DFT results

Al2WO6 (P42/mnm) / DD-r2SCANH with spin-orbit coupling / excess of the least direct gap over the band gap by DD-r2SCANH 0.00 eV
Tl2HSBr, (100) thin film, about 12 Å thick (on the ordered crystal's own axes), with Cs for the outermost Tl / HSEsol / theoretical band gap 2.63 eV